{"formula": "LaY3Sb2Se2", "sg": "Pm", "case": "-1% biaxial strain in the (100) plane", "xc": "r²SCAN", "min. optical phonon freq. at Γ (imag. as negative) [cm^-1]": 67.02}
{"formula": "CdB2O4", "sg": "Cccm", "xc": "GGA-PBEsol", "min. optical phonon freq. at Γ (imag. as negative) [cm^-1]": 43.15, "orientationally averaged electronic relative permittivity εr,∞": 3.534, "n_avg (long-wavelength limit, mean over directions)": 1.880}
{"formula": "V5RuSi2", "sg": "P-4m2", "xc": "HSE", "min. optical phonon freq. at Γ (imag. as negative) [cm^-1]": 205.8}
{"formula": "CuAgSn8", "sg": "C222", "xc": "GGA-PBEsol", "min. optical phonon freq. at Γ (imag. as negative) [cm^-1]": 28.22}
{"formula": "MgHf3C4", "sg": "Pm-3m, #221", "xc": "MACE-MPA-0 (machine-learned potential)", "min. optical phonon freq. at Γ (imag. as negative) [cm^-1]": 124.2}
{"formula": "Pd3Si", "sg": "Pm-3m, #221", "xc": "HISS", "min. optical phonon freq. at Γ (imag. as negative) [cm^-1]": -129.6}
{"formula": "NaAgIn2S4", "sg": "I-4, #82", "case": "on the lattice of NaAgGa2S4", "xc": "GGA-PBEsol", "min. optical phonon freq. at Γ (imag. as negative) [cm^-1]": -36.88}
{"formula": "TiNiPd2", "sg": "P4/mmm, #123", "case": "at 9 GPa", "xc": "GGA-PBEsol", "min. optical phonon freq. at Γ (imag. as negative) [cm^-1]": 146.6}